Calculated properties

r²SCAN run on CaLa2Pd4Ge3 in P-4m2 finished: calculated Eg = 0.0 eV